First-principles data

Q: What does HSE06 give for SrYCuTe3 [Cmcm]?
A: The unit cell volume (24 atoms) is 718.8 Å³.

Q: What does r²SCAN give for MgZr4Cu [P4/mmm]?
A: The unit cell volume (Z = 1) is 127.6 Å³ and the volume per atom is 21.27 Å³.

Task: estimate the GGA-PBEsol result for CdGaPTe [R3m, #160].
Answer: unit cell volume (hexagonal axes) 315.7 Å³ and number of atoms in the cell 12

Q: What does GGA-PBEsol give for half-Heusler ScPtBi?
A: The unit cell volume is 268.0 Å³, the number of formula units Z is 4 and the volume per atom is 22.33 Å³.

Task: estimate the GGA-PBEsol result for NiRuAl [P3m1, #156].
Answer: unit cell volume (3 atoms) 37.81 Å³

Q: What does r²SCAN+rVV10 give for Mn3CrSe8 [R-3m, #166]?
A: The unit cell volume (hexagonal axes) is 768.6 Å³ and the number of formula units Z is 3.

Q: What does r²SCAN give for Ba2ThMoO6 [I4/m, #87]?
A: The unit cell volume is 317.6 Å³, the number of atoms in the cell is 20 and the volume per atom is 15.88 Å³.

Q: What does r²SCAN+rVV10 give for Ba8AuN4 [R-3m, #166]?
A: The unit cell volume (hexagonal axes) is 1280 Å³, the number of formula units Z is 3 and the volume per atom is 32.83 Å³.

Task: estimate the MACE-MPA-0 (machine-learned potential) result for Sc4Si2N [I4/mmm, #139].
Answer: unit cell volume 246.5 Å³ and number of formula units Z 2

Task: estimate the r²SCAN result for bcc molybdenum.
Answer: unit cell volume 31.30 Å³ and number of atoms in the cell 2

Q: What does GFN1-xTB (tight binding) give for InGa3P3As [P3m1, #156]?
A: The unit cell volume is 187.0 Å³ and the number of formula units Z is 1.

Task: estimate the r²SCAN result for NaRh2NbO6 [P-31m].
Answer: unit cell volume 143.4 Å³ and number of atoms in the cell 10

Task: estimate the GGA-PBEsol result for FePdPt2Ni4 [P-4m2, #115].
Answer: unit cell volume 197.1 Å³ and number of formula units Z 2

Task: estimate the PET-OMat-S+D3(BJ) (machine-learned potential) result for InGa3TeSe3 [P3m1, #156].
Answer: unit cell volume (8 atoms) 216.0 Å³

Q: What does GGA-PBEsol give for Mg2RhNiSb2 [Ibam]?
A: The unit cell volume is 447.2 Å³, the number of formula units Z is 4 and the volume per atom is 18.63 Å³.

Q: What does r²SCAN+D3(BJ) give for As4O2Se3S [P1, #1]?
A: The unit cell volume (10 atoms) is 217.6 Å³.

Q: What does PET-OMAD-S (machine-learned potential) give for γ-titanium aluminide [P4/mmm, #123]?
A: The unit cell volume is 31.55 Å³ and the number of formula units Z is 1.

Q: What does r²SCAN+rVV10 give for Ba4BiAsCl2 [P2/m, #10]?
A: The unit cell volume is 303.1 Å³ and the number of atoms in the cell is 8.

Q: What does HSE06 give for Al2WO6 [P-31m, #162]?
A: The unit cell volume is 83.16 Å³ and the number of atoms in the cell is 9.

Q: What does PET-OMat-S (machine-learned potential) give for rock-salt lanthanum monosulfide [Fm-3m, #225]?
A: The unit cell volume (Z = 4) is 203.2 Å³.

Q: What does r²SCAN+U give for BaNd2NiO5 [Immm, #71]?
A: The unit cell volume (Z = 2) is 267.7 Å³.

Task: estimate the HSE06 result for AlNbO4 [F-43m].
Answer: unit cell volume 561.3 Å³ and number of atoms in the cell 24

Task: estimate the PET-OMAD-S (machine-learned potential) result for La2MoO6 [I-42m, #121].
Answer: unit cell volume 303.3 Å³ and number of atoms in the cell 18

Q: What does HSE06 give for (NH4)6Rb3TlMg9RuF30 [P1]?
A: The unit cell volume (Z = 1) is 684.5 Å³.

Q: What does r²SCAN+U give for nickel tellurite (NiTeO3) [Pnma, #62]?
A: The unit cell volume (20 atoms) is 234.8 Å³.

Q: What does MACE-MPA-0 (machine-learned potential) give for MgCdSn2Se4 [Cmmm]?
A: The unit cell volume is 403.4 Å³ and the number of formula units Z is 2.

Q: What does GGA-PBEsol give for Hf2Zr6ON [Fm-3m, #225]?
A: The unit cell volume (Z = 4) is 725.3 Å³.

Task: estimate the AM05 result for BeNiO2 [P3m1, #156].
Answer: unit cell volume (4 atoms) 33.65 Å³

Q: What does PET-OMat-S (machine-learned potential) give for InAuTe [P6_3/mmc, #194]?
A: The unit cell volume is 169.4 Å³ and the number of atoms in the cell is 6.

Q: What does GGA-PBE give for VTi3O8 [C222, #21]?
A: The unit cell volume (Z = 2) is 275.8 Å³.

Task: estimate the HSE06 result for RbYBiH [R3m, #160].
Answer: unit cell volume (hexagonal axes) 452.1 Å³ and number of formula units Z 3

Q: What does AM05 give for CuFeCl4 [Cmmm, #65] (remark: doubtful: it relaxed to a cell whose proportions differ from the given one's by over 8%)?
A: The unit cell volume (Z = 2) is 262.5 Å³.